Simulation summary

* RuPSe (space group P21/c): r2SCAN lowest optical phonon at the zone centre (negative if imaginary) 137.5 cm⁻¹, mean lattice thermal conductivity at 300 K 27.61 W/(m K), mean lattice thermal conductivity at 300 K with a single isotope of each element 29.94 W/(m K)
* MgZn4O5 (space group P3m1), Cl on O's site, site 1b at 1/3 2/3 0.82: HSE06 transition level above valence band (+1/0) 2.67 eV, transition level below conduction band (+1/0) 0.05 eV
* hexagonal lithium phosphide (0001) with a cubic titanium nitride (100) overlayer: r2SCAN+rVV10 (remark: this method failed a lab check: work of separation) work of separation 0.873 J/m²
* SrPdTeO6 (space group P312), at T = 300 K: r2SCAN median speed (heat carriers along the worst direction) 1.6 km/s, median lifetime (heat carriers along the worst direction) 15 ps
* Sr2RhO3 (space group Immm): PBEsol+U (remark: without LO-TO splitting) highest zone-center phonon 724 cm-1
* Pr2Zn5Sn (space group Cmcm): r2SCAN colour CIELAB (L*) 76, colour CIELAB (a*) 1, colour CIELAB (b*) -4, colour CIELAB (C*) 4
* Sr3TiFe2O9 (space group P4/mmm), uniaxial strain ε = +1.6% along [110]: PBEsol+SOC magnetic moment 0.45 μB/atom
* Tb3CuSiS7 (space group P63): r2SCAN elastic constant (C11) 137 GPa, elastic constant (C12) 43.9 GPa, elastic constant (C13) 55.7 GPa, elastic constant (C33) 101 GPa, elastic constant (C44) 41.1 GPa
* LaMgZn11 (space group C2/m): r2SCAN width of hyperbolic range 0.00 eV, mean interband ε2 from 800 to 2500 nm 53
* CsRbMg3SiAs4 (space group P2), [010], [100] shear strain component = +4.5%: LDA energy relative to the unstrained cell 4.527 meV/atom, shear stress 1.242 GPa
* Sc6NiRu (space group I4/mmm): r2SCAN unscreened plasma energy of free electrons 2.41 eV, least unscreened plasma energy over polarisations 2.09 eV, lowest plasmon 13.22 eV, sunlight absorbed by an opaque piece 48 %, daylight through a 10 nm film 35 %, width of hyperbolic range 0.00 eV
* Gd3Fe4CmO12 (space group Pm): r2SCAN+U formation energy -2.79 eV/atom
* Fm-3m CaF2(111) on P-3m1 SnSe2(0001): r2SCAN+rVV10 with HSE06 band edges valence offset (film less substrate) -2.99 eV, conduction offset (film less substrate) 5.23 eV
* TlPt2Se3 (space group P-3m1): r2SCAN volume 24.2 Å³/atom
* RbBS3 (space group P21/c), Se on S's site, site 4e at 0.43 0.68 0.67, in the growth that favours it most: r2SCAN with HSE06 band edges (remark: further charges may be stable) formation energy with Fermi level at valence band top (charge 0) 0.13 eV
* Sr2CaTe3 (space group P-3m1), holes: r2SCAN+SOC Seebeck coefficient at 300 K (doping 1e+18 per cm³) 458 μV/K, Seebeck coefficient at 300 K (doping 1e+19 per cm³) 264 μV/K, Seebeck coefficient at 300 K (doping 1e+20 per cm³) 101 μV/K